[r2SCAN+rVV10] a-Y₀.₅₄Hf₀.₃₄Ti₀.₁₂O₁.₇₃ (remark: a learned potential made the glass): electronic dielectric constant = 4.21, zero-frequency dielectric constant = 20.5
[r2SCAN with HSE06 band edges] cubic BAs [F-43m], N on As's site: ZPL (h⁺ capture at q = -1) = 1.64 eV, dFC (hole capture, initial charge state -1) = 0.51 eV, avg. phonon energy (h⁺ capture at q = -1) = 43 meV, lower limit on the Huang–Rhys factor for hole capture by a center of charge -1 = 11.8, classical barrier for nonradiative hole capture in charge state -1 = 0.63 eV, PL band maximum ħω_max for radiative capture of a VBM hole in charge state -1 = 1.13 eV
[r2SCAN with HSE06 band edges] Li8N2Se [I41md], Ce on Li's site, site 4a at 0 0 0.42: transition level ε(+3/+2) measured from the VBM = 1.44 eV, transition level ε(+3/+2) measured down from the CBM = 1.57 eV, transition level ε(+2/+1) measured from the VBM = 2.69 eV, transition level ε(+2/+1) measured down from the CBM = 0.31 eV, transition level ε(+1/0) measured from the VBM = 2.86 eV, transition level ε(+1/0) measured down from the CBM = 0.14 eV
[DFT (r2SCAN)] ZrRhPt [P63/mmc]: CIELAB lightness L* = 79, CIE a* = 0.00, color parameter b* = 0.00, C* (CIELAB color) = 1
[r2SCAN+rVV10] CuHg2AlSe4 [I-4], neutral Al vacancy, Al-rich: energy of formation with atoms fixed at their unrelaxed positions = 4.31 eV
[DFT-PBEsol] FrCs3I4 [Cmmm], on the lattice of FrCs3Br4: mean electronic dielectric constant ε∞ = 3.280, directionally averaged long-wavelength refractive index = 1.811
[DFT (r2SCAN)] ScFe3Rh4 [P4/mmm]: Im ε_inter at ħω = 3 eV = 20, Im ε_inter at ħω = 5 eV = 7.5
[hybrid DFT (HSE06)] wurtzite CdO [P63mc], +2% uniaxial strain along [1-100]: calculated VBM–CBM gap = 0.87 eV [expt.: unstrained CdO (Fm-3m): optical gap 2.3 eV (direct)]